compound; space group; theory; volume of the unit cell [Å³]; number of formula units Z; volume per atom [Å³]
C8 Si7 Sn1; F-43m, No. 216; GFN1-xTB (tight binding); 734.1; 4; 11.47